Within r2SCAN, a neutral scandium vacancy defect (site 2 of 2) in Pd12Sc3Zr (space group No. 123) (supercell size: 32 atoms, reference: pure elements) is found to have a formation energy of 5.04 eV.
Within PET-OMat-S+D3(BJ) (machine-learned potential), a neutral Ga-on-As antisite in chalcopyrite GaAlAs2 (space group I-42d) (40-atom cell, from the pure elements) is found to have a formation energy of 2.48 eV.
Within r2SCAN, a neutral nickel-on-cobalt antisite (11-fold site) in Co2Fe2NiPt (space group No. 156) (supercell size: 36 atoms, reference: pure elements) is found to have a formation energy of -0.20 eV.
Within PET-MAD-S 1.6 (machine-learned potential), a neutral tellurium vacancy defect (next to 3 Hf) in a sheet of Hf2PtSe4Te2 (supercell size: 27 atoms, reference: pure elements) is found to have a formation energy of 1.83 eV.